{"compound": "Co1 Ni1 Zn2", "space_group": "Cmmm, No. 65", "method": "r²SCAN", "reflectance (450 nm) [%]": 52, "reflectance (550 nm) [%]": 58, "reflectance (633 nm) [%]": 60, "reflectance (650 nm) [%]": 61}
{"compound": "Hf1 Pd15 Y4", "space_group": "P4/mmm, No. 123", "method": "r²SCAN", "reflectance (450 nm) [%]": 61, "reflectance (550 nm) [%]": 53, "reflectance (633 nm) [%]": 49, "reflectance (650 nm) [%]": 49}
{"compound": "Ag6 In1 Sb1", "space_group": "P-6m2, No. 187", "method": "r²SCAN", "reflectance (450 nm) [%]": 66, "reflectance (550 nm) [%]": 67, "reflectance (633 nm) [%]": 77, "reflectance (650 nm) [%]": 76}
{"compound": "Al1 In5", "space_group": "Cm, No. 8", "method": "r²SCAN", "reflectance (450 nm) [%]": 88, "reflectance (550 nm) [%]": 88, "reflectance (633 nm) [%]": 87, "reflectance (650 nm) [%]": 87}
{"compound": "Au1 Mg8 Zn2", "space_group": "Immm, No. 71", "method": "r²SCAN", "reflectance (450 nm) [%]": 79, "reflectance (550 nm) [%]": 79, "reflectance (633 nm) [%]": 77, "reflectance (650 nm) [%]": 76}
{"compound": "Pt9 Sb1 Sc2", "space_group": "P4/mmm, No. 123", "method": "r²SCAN", "reflectance (450 nm) [%]": 62, "reflectance (550 nm) [%]": 60, "reflectance (633 nm) [%]": 54, "reflectance (650 nm) [%]": 53}
{"compound": "Au1 Ta3", "space_group": "P4/mmm, No. 123", "method": "r²SCAN", "reflectance (450 nm) [%]": 51, "reflectance (550 nm) [%]": 50, "reflectance (633 nm) [%]": 59, "reflectance (650 nm) [%]": 61}
{"compound": "Al3 N1 Nb3", "space_group": "Fd-3m, No. 227", "method": "r²SCAN", "reflectance (450 nm) [%]": 50, "reflectance (550 nm) [%]": 51, "reflectance (633 nm) [%]": 56, "reflectance (650 nm) [%]": 57}
{"compound": "La3Ru2Sn3", "space_group": "C2/m", "method": "r²SCAN", "reflectance (450 nm) [%]": 50, "reflectance (550 nm) [%]": 53, "reflectance (633 nm) [%]": 53, "reflectance (650 nm) [%]": 52}
{"compound": "Cu2PtGa", "space_group": "Pmmn", "method": "r²SCAN", "reflectance (450 nm) [%]": 53, "reflectance (550 nm) [%]": 61, "reflectance (633 nm) [%]": 64, "reflectance (650 nm) [%]": 66}
{"compound": "BaZn3P3", "space_group": "Pm-3n", "method": "r²SCAN", "reflectance (450 nm) [%]": 33, "reflectance (550 nm) [%]": 25, "reflectance (633 nm) [%]": 20, "reflectance (650 nm) [%]": 18}
{"compound": "SrAu3Zn", "space_group": "I4mm", "method": "r²SCAN", "reflectance (450 nm) [%]": 63, "reflectance (550 nm) [%]": 69, "reflectance (633 nm) [%]": 67, "reflectance (650 nm) [%]": 67}